Calculated properties

According to PBEsol+SOC, C2SiZr (space group R3m, no. 160) (under uniaxial strain of +0.75% in the [0001] direction) has a CBM effective mass of 0.49 m_e. According to PBE+D3(BJ), Li8O3Se (space group Pm-3m, no. 221) has a CBM effective mass of 0.52 m_e. According to r2SCAN meta-GGA, BaO8SnV2 (space group C2/m, no. 12) has a CBM effective mass of 3.06 m_e. At the r2SCAN+D3(BJ) level, wurtzite CdTe (space group P63mc) shows a CBM effective mass of 0.10 m_e. When CdTe (phase not stated) is measured, the electron mass is 0.096 m_e (zone-centre band edge, estimated for 0 K). At the PBE+D3(BJ) level, hexagonal K3Sb shows a CBM effective mass of 0.12 m_e. At the DFT (PBE) level, alpha-Li2O (+2% (001) biaxial strain, out-of-plane dimension fixed) shows a CBM effective mass of 0.60 m_e. At the r2SCAN meta-GGA level, GeSi3 (space group P3m1, no. 156) (under biaxial strain of +0.8% in the (0001) plane) shows a CBM effective mass of 0.28 m_e. According to r2SCAN meta-GGA, N8Pb2Si5 (space group Pmn2_1, no. 31) has a CBM effective mass of 0.54 m_e. At the r2SCAN meta-GGA level, BN (space group R3m, no. 160) shows a CBM effective mass of 0.59 m_e. According to optB88-vdW, Li2S4SnSr (space group I-42m, no. 121) (under an applied pressure of 1 GPa) has a CBM effective mass of 0.70 m_e. At the DFT-LDA level, AlN (under biaxial strain of +2% in the (0001) plane) shows a CBM effective mass of 0.31 m_e. At the r2SCAN meta-GGA level, Li2CN2 (space group I4/mmm) shows a CBM effective mass of 0.73 m_e. At the DFT (PBE) level, Al2InN3 (space group I-4m2, no. 119) shows a CBM effective mass of 0.21 m_e. At the r2SCAN meta-GGA level, AsB2Sb (space group R3m, no. 160) (under uniaxial strain of -3% in the [0001] direction) shows a CBM effective mass of 0.32 m_e. At the r2SCAN+rVV10 level, Br2CaIK (space group Cmcm, no. 63) shows a CBM effective mass of 0.85 m_e. At the DFT-LDA level, a sheet of AuCl (on the lattice of AuBr) shows a CBM effective mass of 2.87 m_e. At the vdW-DF-C09 level, LaO3Sc (space group P-6m2, no. 187) shows a CBM effective mass of 0.51 m_e. At the GLLB-SC level, zinc-blende BeSe (space group F-43m) shows a CBM effective mass of 0.35 m_e. According to DFT (PBEsol), Cd3Hf2O9Sn (space group P3m1, no. 156) (remark: doubtful: the gap is so narrow that the bands may be inverted) has a CBM effective mass of 0.20 m_e. According to DFT (PBE), Li2NbO6Ta (space group R3, no. 146) (remark: doubtful) has a CBM effective mass of 1.41 m_e. According to r2SCAN meta-GGA, C3Si2 (space group R3m, no. 160) (under biaxial strain of +1% in the (0001) plane) has a CBM effective mass of 0.42 m_e. At the r2SCAN+rVV10 level, AuCrSeTe (space group R3m, no. 160) shows a CBM effective mass of 0.70 m_e. According to DFT (PBE), AsGa (under uniaxial strain of +1.5% in the [001] direction) has a CBM effective mass of 0.02 m_e. In experiments on unstrained AsGa (zincblende, F-43m), the electron mass is 0.068 m_e. At the WC level, LaLuO6Y2 (space group Pm, no. 6) shows a CBM effective mass of 1.16 m_e.